Within r²SCAN, the Sc-In-Ga compound Sc6InGa2 (Immm) is found to have a bare intraband plasma frequency ħω_p of 1.24 eV, a minimum unscreened plasma energy over polarizations of 1.14 eV, a lowest plasmon energy of 13.52 eV, a plasmonic figure of merit −ε′/ε″ at 633 nm of 0.22, an absorptance averaged over the solar spectrum in the opaque limit of 45 % and a fraction of daylight transmitted by a 10-nm-thick film of 33 %.

Within HSE06 + SOC, electrons in CaB5O7F3 (Cmc21) is found to have a thermopower at 300 K for a doping level of 1e+18 cm⁻³ of -433 μV K⁻¹, a thermopower at 300 K for a doping level of 1e+19 cm⁻³ of -240 μV K⁻¹ and a thermopower at 300 K for a doping level of 1e+20 cm⁻³ of -81 μV K⁻¹.